Computed values

Task: estimate the HSE06+D3 result for Magnéli phase tetratitanium heptaoxide.
Answer: conventional cell volume 228.1 Å³, number of atoms in the cell 22 and volume per atom 10.37 Å³

Task: estimate the SOGGA result for tetragonal Ta$_{5}$Mo (P4/mmm, No. 123).
Answer: unit cell volume 102.9 Å³, number of atoms in the cell 6 and volume per atom 17.16 Å³

Q: What does r2SCAN give for rhombohedral TiTaNb$_{2}$C$_{2}$N$_{2}$ (R-3m, No. 166)?
A: The volume of the conventional unit cell (hexagonal axes, Z = 3) is 261.1 Å³.

Task: estimate the AM05 result for tetragonal Hf$_{4}$CN (I-4m2, No. 119).
Answer: volume of the conventional unit cell 188.1 Å³ and number of atoms in the cell 12

Q: What does PBEsol give for trigonal InGaN$_{2}$ (P3m1, No. 156)?
A: The cell volume (4 atoms) is 53.70 Å³.

Task: estimate the BEEF-vdW result for monoclinic Sc$_{4}$P$_{2}$Se$_{3}$ (C2/m, No. 12).
Answer: cell volume (18 atoms) 417.2 Å³

Task: estimate the r2SCAN+rVV10 result for trigonal BiHfSe (P3m1, No. 156).
Answer: cell volume V (3 atoms) 80.64 Å³ and volume per atom 26.88 Å³

Q: What does MACE-MPA-0 (machine-learned potential) give for tetragonal MoNbN$_{2}$ (I4$_{1}$/amd, No. 141)?
A: The cell volume is 172.3 Å³ and the number of formula units Z is 4.

Q: What does PET-MAD-S 1.6 (machine-learned potential) give for cubic boron antimonide?
A: The cell volume (8 atoms) is 144.4 Å³.

Task: estimate the OFR2 result for tetragonal BaAu$_{2}$BP (I4mm, No. 107).
Answer: cell volume V 222.3 Å³ and number of formula units Z 2

Q: What does PET-OMat-S (machine-learned potential) give for tetragonal TiGeSb (P4/nmm, No. 129)?
A: The unit cell volume (6 atoms) is 114.7 Å³.

Task: estimate the r2SCAN result for orthorhombic ZnGeN2 (Pna21).
Answer: volume of the unit cell (Z = 4) 182.4 Å³ and volume per atom 11.40 Å³

Task: estimate the HSE06 result for FePS3 (C2/m).
Answer: unit cell volume (Z = 4) 448.6 Å³

Q: What does r2SCAN+rVV10 give for monoclinic Cu(OH)F (copper(II) hydroxyfluoride) (P2$_{1}$, No. 4)?
A: The volume of the conventional unit cell (8 atoms) is 71.52 Å³.

Q: What does PBEsol give for cubic W$_{3}$Ga (Pm-3n, No. 223)?
A: The unit cell volume (Z = 2) is 121.4 Å³.

Task: estimate the r2SCAN result for orthorhombic Sc$_{3}$RhC$_{4}$ (Immm, No. 71).
Answer: volume of the conventional unit cell (16 atoms) 185.4 Å³